Calculated properties

Fr₂LiCmI₆ (Fm-3m); r2SCAN+rVV10; density-of-states mass of conduction electrons 19 m₀; NC (300 K) 2.1e+21 cm^-3; energy offset of the next same-spin conduction band 0.08 eV; valence-band hole effective mass 1.3 m₀; effective hole mass for density of states calculations 5.1 m₀; NV (300 K) 2.9e+20 cm^-3
CdBO₂(OH) (P2₁/c); r2SCAN; distance to the convex hull 0.0 meV/atom; cohesion energy 4.84 eV atom⁻¹; crystal density 4.72 g/cm³